Q: What does r²SCAN give for MoGe<sub>2</sub> in P6<sub>2</sub>22?
A: The total spin moment is 0.00 μB per formula unit.

Task: estimate the PBEsol+SOC result for NiO in Cmcm.
Answer: total spin moment 0.00 μB per formula unit

Q: What does r2SCAN+rVV10 give for LaCuSiTe4 in Cmm2?
A: The total spin moment is 0.00 μB per formula unit.

Q: What does r²SCAN give for LiNb<sub>3</sub>In<sub>2</sub> in P4/mmm?
A: The total spin moment is 0.00 μB per formula unit.

Task: estimate the TM result for Ca<sub>3</sub>VO<sub>4</sub> in P2/c.
Answer: total spin moment 0.00 μB per formula unit

Q: What does r²SCAN give for CaCu3Si2Ge2O12 in C2/m (remark: another spin order may be lower)?
A: The total spin moment is 3.0 μB per formula unit.

Q: What does r2SCAN+rVV10 give for 1T-ZrSe2 in P-3m1?
A: The total spin moment is 0.00 μB per formula unit.

Task: estimate the PBE result for YPt in Pm-3m.
Answer: total spin moment 0.00 μB per formula unit

Q: What does r2SCAN+rVV10 give for PbICl in Amm2?
A: The total spin moment is 0.00 μB per formula unit.

Task: estimate the r2SCAN+rVV10 result for Cd<sub>5</sub>In<sub>2</sub>Se<sub>8</sub> in I-4m2.
Answer: total spin moment 0.00 μB per formula unit

Task: estimate the BEEF-vdW result for Ir<sub>3</sub>Si in I4/mcm.
Answer: total spin moment 0.00 μB per formula unit

Q: What does r2SCAN+rVV10 give for Cs<sub>3</sub>W<sub>5</sub>S<sub>10</sub>F<sub>3</sub> in P1?
A: The total spin moment is 0.00 μB per formula unit.

Q: What does r2SCAN+rVV10 give for Co<sub>2</sub>PdSn<sub>4</sub>Se<sub>12</sub> in C2/m?
A: The total spin moment is 0.00 μB per formula unit.

Q: What does r²SCAN give for TaNi<sub>2</sub>Ru in Cmcm?
A: The total spin moment is 0.78 μB per formula unit.

Task: estimate the PBE result for 1T-NiTe<sub>2</sub> in P-3m1.
Answer: total spin moment 0.00 μB per formula unit

Q: What does r²SCAN give for Cr<sub>3</sub>Pd in Pm-3n?
A: The total spin moment is 0.00 μB per formula unit.